CsTi2F7 (P4/mmm) was studied in r2SCAN+U, where its average volume per atom equals 17 Å³ per atom.